First-principles data

compound & symmetry & functional & result \\
\hline
tetragonal ZrIr₂Co intermetallic & P4/mmm, No. 123 & PBEsol & unit cell volume (Z = 1) 57.35 Å³ \\
monoclinic titanium tungsten oxide TiWO₅ & P2₁/c, No. 14 & r2SCAN+rVV10 & unit-cell volume 310.5 Å³; number of formula units Z 4 \\
orthorhombic SrBe₂Si₂O₇ & Pmn2₁, No. 31 & r2SCAN & volume of the unit cell (Z = 2) 255.6 Å³ \\
orthorhombic ruthenium silicide RuSi & Pmmn, No. 59 & PBEsol & cell volume V (Z = 2) 52.13 Å³; volume per atom 13.03 Å³ \\
TaHfC2 & R-3m & LDA & volume of the conventional unit cell (hexagonal axes, 12 atoms) 135.7 Å³ \\
trigonal Fe₅Ga intermetallic & P3̄m1, No. 164 & PBEsol & volume of the unit cell 68.78 Å³; number of formula units Z 1 \\
tetragonal titanium manganese gold phosphide TiMnAuP & P4/nmm, No. 129 & r2SCAN+rVV10 & unit cell volume 112.6 Å³; number of formula units Z 2 \\
monoclinic magnesium cadmium zinc oxide MgCd₃Zn₄O₈ & Pm, No. 6 & PBEsol & unit cell volume 214.3 Å³; number of formula units Z 1; volume per atom 13.39 Å³ \\
trigonal SnZn₃SSe₃ & P3m1, No. 156 & HSE06 & cell volume 201.9 Å³; number of formula units Z 1; volume per atom 25.23 Å³ \\
tetragonal lanthanum manganese gallium carbide LaMn₂Ga₂C & P4/mmm, No. 123 & MACE-MPA-0 (machine-learned potential) & volume of the unit cell 92.06 Å³; number of atoms in the cell 6; volume per atom 15.34 Å³ \\
AgBiS2 & R-3m & PET-OMat-S (machine-learned potential) & unit cell volume (hexagonal axes, Z = 3) 270.8 Å³ \\
orthorhombic BaFe₂OS₂ & Pmmn, No. 59 & PBE & cell volume V (Z = 2) 238.4 Å³ \\
Ti3SiN & Cmcm & r2SCAN & cell volume (Z = 4) 260.2 Å³ \\
hexagonal platinum molybdenum telluride PtMoTe₄ & P6̄m2, No. 187 & rev-vdW-DF2 & cell volume (Z = 1) 152.9 Å³ \\
hexagonal titanium tungsten silicide TiWSi & P6̄2m, No. 189 & r2SCAN & volume of the conventional unit cell (Z = 3) 134.9 Å³ \\
MgZnSn2O6 & R3 & PBE+D3 & unit-cell volume (hexagonal axes) 355.7 Å³; number of formula units Z 3; volume per atom 11.86 Å³ \\
MnRhTiSe4 & Cm & r2SCAN & cell volume (Z = 2) 277.2 Å³ \\
cubic barium strontium yttrium oxide BaSrY₄O₈ & F4̄3m, No. 216 & r2SCAN & volume of the conventional unit cell (56 atoms) 961.5 Å³ \\
monoclinic BaHf₁₂C₃N₁₂ & C2/m, No. 12 & r2SCAN & unit cell volume (Z = 2) 794.1 Å³ \\
trigonal CuAgNiSn₂ intermetallic & P3m1, No. 156 & MACE-MPA-0 (machine-learned potential) & volume of the conventional unit cell 90.78 Å³; number of formula units Z 1; volume per atom 18.16 Å³ \\
Ru3GaGe2 & P-3m1 & r2SCAN & unit cell volume 81.12 Å³; number of atoms in the cell 6 \\
tetragonal MgCuAgTiS₄ & I4̄, No. 82 & AM05 & unit cell volume (Z = 2) 330.1 Å³; volume per atom 20.63 Å³ \\
cubic cesium indium nickel fluoride Cs₂InNiF₆ & Fm3̄m, No. 225 & PBE+U & unit cell volume (Z = 4) 702.4 Å³ \\
Ca3Al2As4 & Pnnm & r2SCAN+rVV10 & unit-cell volume (Z = 2) 427.9 Å³ \\
Pd4Zn2CdSn & P4/mmm & r2SCAN+SOC & volume of the conventional unit cell (Z = 1) 125.8 Å³ \\
SrAgSF & P4bm & r2SCAN+rVV10 & unit cell volume (Z = 4) 297.9 Å³ \\
hexagonal calcium aluminum phosphide CaAl₂P₂ & P6₃/mmc, No. 194 & r2SCAN & unit-cell volume 213.3 Å³; number of formula units Z 2; volume per atom 21.33 Å³ \\
orthorhombic CaAg intermetallic & Cmcm, No. 63 & PBEsol & cell volume (8 atoms) 206.7 Å³; volume per atom 25.83 Å³ \\
monoclinic Mg₂Cd₃SeTe₄ & Cm, No. 8 & PET-OMat-S (machine-learned potential) & unit cell volume 680.7 Å³; number of formula units Z 2 \\
CoFe7Si4O16 & Pc & r2SCAN+U & unit cell volume 615.4 Å³; number of atoms in the cell 56; volume per atom 10.99 Å³ \\
tetragonal YZn₁₂ intermetallic & I4/mmm, No. 139 & r2SCAN & unit cell volume (26 atoms) 392.6 Å³ \\
rhombohedral cesium lanthanum sulfide CsLaS₂ & R3m, No. 160 & vdW-DF-C09 & unit cell volume (hexagonal axes) 378.6 Å³; number of atoms in the cell 12 \\